Calculated properties

Crystal & Space group & Theory & Result \\
\hline
manganese tantalum oxide Mn₄Ta₂O₉ & P3̄c1, No. 165 & r2SCAN+U & valence-band separation Ev1 − Ev2 within the VBM spin channel 0.00 eV \\
Ce₂O₂Se & P3̄m1, No. 164 & r²SCAN & valence-band separation Ev1 − Ev2 within the VBM spin channel 0.00 eV \\
cesium cobalt oxide Cs₂CoO₃ & Cmce, No. 64 & r2SCAN+U & valence-band separation Ev1 − Ev2 within the VBM spin channel 0.00 eV \\
Li2Mn5O10 & P-1 & r2SCAN+U & valence-band separation Ev1 − Ev2 within the VBM spin channel 0.68 eV \\
LiMn2(PO4)2 & P21 & r2SCAN+U & valence-band separation Ev1 − Ev2 within the VBM spin channel 0.00 eV \\
Cs4PuCl7 & C2/m & r2SCAN+rVV10 & valence-band separation Ev1 − Ev2 within the VBM spin channel 0.18 eV; absolute energy difference between the majority- and minority-spin VBMs 1.76 eV \\